Computed values

formula  system  functional  mean distance to the nearest neighbour [Å]  height between the outermost atoms [Å]  distance from a replaced site to the nearest atom of the rest of the film [Å]
MnFe2PdNi2  (110) film, thickness ≈ 7 Å, Re substituted for the outermost Mn  GGA-PBEsol  2.399  5.795  2.360